DFT results

[r2SCAN meta-GGA] intermetallic CaNi2Al3 (P6/mmm), elements: metals: lowest energy change on exchanging the positions of two dissimilar atoms = 0.69 eV
[r2SCAN+rVV10] intermetallic CaAgBi2 (P4/nmm): lowest energy change on exchanging the positions of two dissimilar atoms = 0.80 eV